Simulation summary

Formula, Symmetry, System, Functional, Average outward displacement of the defect's nearest neighbors [Å], Largest displacement magnitude among host-lattice atoms [Å]
VW₃S₆Se₂, Imm2, "neutral S-on-Se antisite (S_Se), 24-atom host supercell", r²SCAN+D3(BJ), -0.021, 0.024